{"compound": "monoclinic Y4AuPTe2", "space_group": "P2/m, no. 10", "method": "r2SCAN+rVV10", "field gradient Vzz (P) [×10²¹ V/m²]": 0.60, "field gradient's asymmetry (P)": 0.61}
{"compound": "rhombohedral Sc6IrO12", "space_group": "R-3, no. 148", "system": "neutral iridium-on-scandium antisite, 38-site supercell", "method": "HSE12", "remark": "doubtful", "calculated widest gap near the Fermi level [eV]": 1.602}
{"compound": "MgLa2Al", "space_group": "Fm-3m", "method": "SevenNet-l3i5 (machine-learned potential)", "formation energy [eV per atom]": -0.26}
{"compound": "monoclinic Y3BiS6", "space_group": "P2_1/m, no. 11", "method": "r²SCAN", "remark": "has imaginary modes; without LO-TO splitting", "highest zone-center phonon frequency [cm⁻¹]": 335}
{"compound": "orthorhombic Li2CdSnS4", "space_group": "Pmn2_1, no. 31", "method": "r²SCAN", "field gradient Vzz (Li) [×10²¹ V/m²]": -0.022, "field gradient's asymmetry (Li)": 0.78, "quadrupole coupling size (Li) [MHz]": 0.021, "highest NQR line (Li) [MHz]": 0.012, "field gradient Vzz (Cd) [×10²¹ V/m²]": 1.38, "field gradient's asymmetry (Cd)": 0.32}
{"compound": "monoclinic MgAm2(BO3)2", "space_group": "C2/m, no. 12", "method": "r²SCAN", "electron density of states mass [m_e]": 0.64, "effective density of conduction states at 300 K [per cm³]": 1.3e+19, "distance to the next conduction band of its spin [eV]": 0.26, "distance to the conduction bottom of the other spin [eV]": 0.43, "hole mass [m_e]": 3.5, "hole density of states mass [m_e]": 4.3}
{"compound": "triclinic C12H15ClN2OS", "space_group": "P-1, no. 2", "method": "r2SCAN+rVV10", "field gradient Vzz (O) [×10²¹ V/m²]": 16.0, "field gradient's asymmetry (O)": 0.90, "quadrupole coupling size (O) [MHz]": 9.89, "highest NQR line (O) [MHz]": 2.66, "field gradient Vzz (S) [×10²¹ V/m²]": -20.5, "field gradient's asymmetry (S)": 0.87}
{"compound": "monoclinic Tb4Fe3B6 (100) surface", "space_group": "C2/m, no. 12", "system": "top layer Tb, then FeB2", "method": "r²SCAN", "work function [eV]": 2.53}
{"compound": "VCo", "space_group": "Pm-3m", "system": "(111) surface", "method": "r²SCAN", "work function [eV]": 3.62}
{"compound": "PtSe", "space_group": "P42/mbc", "method": "HSE", "calculated least direct gap [eV]": 1.43, "density [g/cm³]": 11.53, "energy above competing phases [meV/atom]": 23}
{"compound": "ilmenite-type ZnSnO3", "space_group": "R-3", "system": "+3.6% uniaxial strain along [0001], other dimensions held", "method": "PET-MAD-S 1.6 (machine-learned potential)", "lowest optical phonon at the zone centre (negative if imaginary) [cm⁻¹]": 101.1}
{"compound": "hexagonal Ca3AuIn3Ge2", "space_group": "P-62m, no. 189", "method": "PBEsol + SOC", "electron phonon coupling lambda": 0.17, "three lowest branches share of lambda [%]": 18, "superconducting temperature [K]": 0.00, "superconducting temperature anisotropic [K]": 0.00, "Sommerfeld coefficient with phonon enhancement [mJ/(K² mol of formula units)]": 4.7, "states of both spins at Fermi level [per eV per atom]": 0.19}
{"compound": "rhombohedral La2NiIr3 (10-11) surface", "space_group": "R-3m, no. 166", "system": "nonmagnetic calculation", "method": "r²SCAN", "work function [eV]": 3.03}
{"compound": "monoclinic C10H10N4O4S2", "space_group": "P2_1/c, no. 14", "method": "r2SCAN+rVV10", "electron density of states mass [m_e]": 6.9, "effective density of conduction states at 300 K [per cm³]": 4.5e+20, "distance to the next conduction band [eV]": 0.00, "hole mass [m_e]": 5.8, "hole density of states mass [m_e]": 8.2, "effective density of valence states at 300 K [per cm³]": 5.9e+20}
{"compound": "orthorhombic MgLaLuO4", "space_group": "Aem2, no. 39", "system": "at p = 2 GPa", "method": "SevenNet-l3i5+D3(BJ) (machine-learned potential)", "volume [Å³ per atom]": 12.6}
{"compound": "tetragonal AgRu", "space_group": "P4/mmm, no. 123", "system": "using the AgCu cell parameters", "method": "WC", "density of states within about 0.2 eV of the Fermi level [states/eV per atom]": 1.438, "mean Fermi velocity [10⁵ m/s]": 3.424}
{"compound": "rhombohedral KYTeSe", "space_group": "R3m, no. 160", "method": "r2SCAN+rVV10", "field gradient Vzz (Te) [×10²¹ V/m²]": 1.98, "field gradient's asymmetry (Te)": 0.00, "field gradient Vzz (Se) [×10²¹ V/m²]": -1.49, "field gradient's asymmetry (Se)": 0.00}
{"compound": "amorphous Si48La27Ta20Al5 oxide", "method": "a learned potential", "density [g/cm³]": 4.601, "number density [atoms/nm³]": 68.139, "mean coordination of the cations": 5.197}
{"compound": "defect chalcopyrite CdAl2Te4", "system": "aluminum vacancy defect, 2b (0, 0, 0.5)", "method": "r2SCAN+rVV10 with HSE06 band edges", "remark": "further charges may be stable", "zero phonon line (electron capture at charge -2) [eV]": 0.83, "relaxation energy (electron capture at charge -2) [eV]": 0.24, "mean phonon energy (electron capture at charge -2) [meV]": 24, "lower bound on the Huang Rhys factor (electron capture at charge -2)": 10.0, "classical barrier to nonradiative capture (electron capture at charge -2) [eV]": 0.37, "emission peak if radiative (electron capture at charge -2) [eV]": 0.59}
{"compound": "monoclinic Sr3Al2P4", "space_group": "C2/c, no. 15", "method": "HSE06 + SOC", "undoped Seebeck coefficient with scattering by density of states (900 K) [μV/K]": 503}
{"compound": "tetragonal lithium manganese(III) oxide", "space_group": "I4_1/amd, no. 141", "method": "r2SCAN+U", "distance to the next valence band of its spin [eV]": 0.06}
{"compound": "monoclinic Ba2SiSe4 (10-1) surface", "space_group": "P2_1/m, no. 11", "system": "top layer Ba, then Se, from the bulk band edges", "method": "HSE", "surface ionization energy [eV]": 4.63}
{"compound": "tetragonal Ho5Ni2Sb", "space_group": "I4/mcm, no. 140", "method": "r²SCAN", "mean Bader charge (Ho) [e]": 1.17, "mean Bader charge (Ni) [e]": -1.91, "mean Bader charge (Sb) [e]": -2.05}
{"compound": "Zr2S", "space_group": "P63/mmc", "method": "HSE", "density of states within about 0.2 eV of the Fermi level [states/eV per atom]": 0.261}
{"compound": "tetragonal SrSnN", "space_group": "P4/nmm, no. 129", "method": "HSE", "calculated band gap [eV]": 0.00}
{"compound": "hexagonal Hf2ZrNbN4 (11-20) surface", "space_group": "P-6m2, no. 187", "system": "slab thickness = 7.7 Å", "method": "HISS", "calculated band gap [eV]": 0.00}
{"compound": "AcScTeO6", "space_group": "P312", "method": "LMBJ", "calculated band gap [eV]": 5.15}
{"compound": "monoclinic Tl2CO3 (thallium(I) carbonate)", "space_group": "C2/m, no. 12", "system": "negative charge carriers (e⁻)", "method": "r2SCAN + SOC", "highest power factor over relaxation time (with a coefficient of at least 100 microvolt per K, 300 K) [×10¹⁰ W/(m K² s)]": 7.2, "highest power factor over relaxation time (with a coefficient of at least 100 microvolt per K, 600 K) [×10¹⁰ W/(m K² s)]": 24}
{"compound": "monoclinic VMoRh3", "space_group": "C2/c, no. 15", "method": "r²SCAN", "width of hyperbolic range [eV]": 0.00, "mean interband ε2 from 800 to 2500 nm": 53}
{"compound": "HfMnIr2", "space_group": "Pmmm", "method": "r²SCAN", "volume [Å³ per atom]": 15.7}
{"compound": "half-Heusler TbNiSb", "system": "negative charge carriers (e⁻)", "method": "r2SCAN + SOC", "remark": "The undoped crystal's own electrons and holes change the coefficient by 10 μV/K or more up to 10¹⁹ per cm³ at 600 K and up to 10²⁰ at 900 K, and the second set's often at heavier doping and lower temperature too. Those values, of which some even have their sign reversed, hang on the gap, and on giving electrons and holes the same relaxation time. In the DFT code and without spin-orbit coupling, HSE06 gives these bands a gap of 0.47 eV", "Seebeck coefficient at 900 K (doping 1e+18 per cm³) [μV/K]": 11, "Seebeck coefficient at 900 K (doping 1e+19 per cm³) [μV/K]": -88, "Seebeck coefficient at 900 K (doping 1e+20 per cm³) [μV/K]": -308, "Seebeck coefficient at 900 K (doping 1e+21 per cm³) [μV/K]": -148}
{"compound": "orthorhombic Rb3MoN3", "space_group": "Cmcm, no. 63", "method": "r²SCAN", "energy above hull [meV/atom]": 0.0, "cohesive energy [eV/atom]": 3.65, "density [g/cm³]": 4.30}